According to hybrid DFT (HSE06), tetragonal Gd4SnSe3 (gadolinium tin selenide) (I4/mmm) has an atomic volume of 26.4 Å3/atom.
According to r2SCAN+rVV10, a monoclinic intermetallic SrZn3(1 0 0) slab (C2/m) (15.2 Å film) has a DOS near E_F (about ±0.4 eV) of 0.494 states/eV per atom.
According to r2SCAN+rVV10, Tl2HgSnS4 (I-42m) has an energy above the ground-state hull of 15 meV/atom, a cohesive energy of the solid of 3.09 eV/atom, a density of 6.98 g/cm^3 and a SOC-corrected formation energy of -0.396 eV/atom. Measurements on it find a density of 6.876 g/cm³ (tetragonal, calculated from X-ray cell).
At the hybrid DFT (HSE06) level, an orthorhombic KBaAsO4(0 0 1) slab (Pnma) (top layer Ba, then 2 O, from the bulk band edges) shows a surface EA of -0.20 eV.
According to r2SCAN+U, Tl2NpW3O12 (R-3m) has a mean Bader atomic volume of thallium of 34.9 Å3, a mean Bader atomic volume of neptunium of 16.6 Å3, a mean Bader atomic volume of tungsten of 8.5 Å3 and a mean Bader atomic volume of oxygen of 15.0 Å3.
According to DFT (r2SCAN), orthorhombic ordered In0.5Al0.5Sb (C222) has a DOS near E_F (about ±0.2 eV) of 0.352 states/eV per atom and a mean magnitude of the group velocity on the Fermi surface of 10.58 10⁵ m/s.
At the DFT (r2SCAN) level, the (1 1 0) surface of orthorhombic TiRuO4 (titanium ruthenium oxide) (Cmmm) (top layer O, then Ti) shows a WF of 6.10 eV.
At the DFT (r2SCAN) level, CaPdSi2 (Cmcm) shows a Bader partial charge averaged over Ca sites of 1.40 e, a Bader partial charge averaged over Pd sites of -1.23 e and a Bader partial charge averaged over Si sites of -0.09 e.